Computed values

crystal & space group & functional & result \\
\hline
Y2MgCu3Ga4 & P-4m2 & r2SCAN & lightness (L*) 78; CIELAB a* (+ red, − green) -1; b* 7; C* (CIELAB color) 7 \\
VCoGe & P4/nmm & LAK & theoretical VBM–CBM gap 0.00 eV \\